Calculated properties

We ran PBEsol on Pb₂CdSnTe₄ (Cmme) (remark: doubtful: it relaxed to a cell whose proportions differ from the given one's by over 8%) and found that its volume of the conventional unit cell (32 atoms) is 998.4 Å³.
When PbGe₉ (C2) is calculated with PBEsol, the volume of the unit cell (Z = 2) is 394.0 Å³.
When Ti₂PtAl₃ (Cmmm) is calculated with TM, the unit cell volume (12 atoms) is 182.3 Å³.
When La₃V₂O₇ (I4/mmm) is calculated with r2SCAN (remark: not the ground state), the unit cell volume is 311.6 Å³, the number of formula units Z is 2 and the volume per atom is 12.98 Å³.
We ran HSE06 on Sr₂CaRuS₆ (I4/m) and found that its volume of the conventional unit cell is 444.4 Å³, its number of atoms in the cell is 20 and its volume per atom is 22.22 Å³.
When orthorhombic Cu2GeSe3 (Imm2) is calculated with LDA, the cell volume V is 249.0 Å³, the number of formula units Z is 2 and the volume per atom is 20.75 Å³.
We ran r2SCAN on Ba24MnZr5O36 (P-3) and found that its cell volume (Z = 1) is 1200 Å³ and its volume per atom is 18.18 Å³.
When ZnAl2TaS6 (P2/m) is calculated with r2SCAN+rVV10, the unit cell volume (Z = 8) is 1469 Å³.
We ran r2SCAN on B31 MnP and found that its unit cell volume (8 atoms) is 98.72 Å³.
When KSnSb (P6₃mc) is calculated with r2SCAN, the conventional cell volume is 220.7 Å³ and the number of formula units Z is 2.
When IrOs₂O₆ (Pbcn) is calculated with r2SCAN, the unit cell volume (Z = 4) is 381.6 Å³.
When Cu₅Au₆ (I4/mmm) is calculated with r2SCAN, the cell volume V is 326.3 Å³ and the number of formula units Z is 2.
We ran r2SCAN on SmAu₄In (F4̄3m) and found that its volume of the conventional unit cell (Z = 4) is 492.2 Å³.
When La₂MgO₄ (Pbam) is calculated with HSE06, the unit cell volume is 203.0 Å³ and the number of atoms in the cell is 14.
We ran PBEsol on Ti₂CSi (Imm2) and found that its cell volume V (Z = 2) is 96.27 Å³.
When LaPtAlO₆ (P312) is calculated with OFR2, the unit cell volume is 115.4 Å³ and the number of atoms in the cell is 9.
We ran PBEsol on AgTlTe (Pnma) and found that its unit cell volume (Z = 4) is 321.9 Å³ and its volume per atom is 26.83 Å³.
When TlCuS (P4/nmm) is calculated with LDA, the cell volume is 114.7 Å³ and the number of atoms in the cell is 6.
We ran HSE06 on Gd2S3-type Sc₂O₃ and found that its cell volume (20 atoms) is 206.2 Å³.
We ran HSE06 on Nd₂Ta₂O₇Cl₂ (C2/m) and found that its conventional cell volume is 382.5 Å³ and its number of formula units Z is 2.
We ran MACE-MPA-0 (machine-learned potential) on Mn4CuAl5 (P4/mmm) and found that its unit-cell volume is 132.6 Å³ and its number of atoms in the cell is 10.
We ran rev-vdW-DF2 on CaLuS₂ (R3̄m) and found that its unit cell volume (hexagonal axes, 12 atoms) is 247.7 Å³.
When In₂PAs (P3m1) is calculated with GFN1-xTB (tight binding), the cell volume V is 327.2 Å³ and the number of atoms in the cell is 12.
When YSeS (P1) is calculated with SevenNet-0+D3(BJ) (machine-learned potential), the conventional cell volume is 146.0 Å³ and the number of formula units Z is 2.